UOS (P4/nmm) by DFT-r2SCAN -> conventional cell volume (Z = 2) 99.78 Å³
orthorhombic Ba-Au-Cd compound BaAu₃Cd₂ (Cmcm, No. 63) by DFT-r2SCAN -> conventional cell volume 597.1 Å³, number of atoms in the cell 24
orthorhombic scandium aluminum nitride ScAlN₂ (Pna2₁, No. 33) by DFT-r2SCAN -> volume of the conventional unit cell 194.1 Å³, number of formula units Z 4
YBi7Cd16Sb8O48 (R3) by r2SCANh -> cell volume (hexagonal axes, 240 atoms) 3264 Å³, volume per atom 13.60 Å³